Compound  Space group  Theory  HSE06 conductivity effective mass of electrons [m_0]
ScAlN$_{2}$  No. 26  a thermal average over PBEsol's bands (fitted to HSE06's)  0.803